r2SCAN shifted to the HSE06 gap predicts that Ba3Zr2TiO9 (P-3m1) has a threshold energy for direct absorption of 1 per micrometer of 4.31 eV, a calculated onset energy in excess of the band gap Eg of 0.25 eV, a threshold energy for direct absorption of 10 per micrometer of 4.64 eV, a 589 nm absorption coefficient due to k-conserving transitions of 0.00 per μm and a theoretical maximum power conversion efficiency of a 0.5 μm thick solar cell from direct absorption of 0.0 %. r2SCAN+rVV10 shifted to the HSE06 gap predicts that PuSnBr5 (P21/m) has a threshold energy for direct absorption of 1 per micrometer of 2.84 eV, a calculated onset energy in excess of the band gap Eg of 0.04 eV, a threshold energy for direct absorption of 10 per micrometer of 4.75 eV, a 589 nm absorption coefficient due to k-conserving transitions of 0.00 per μm and a theoretical maximum power conversion efficiency of a 0.5 μm thick solar cell from direct absorption of 5.6 %.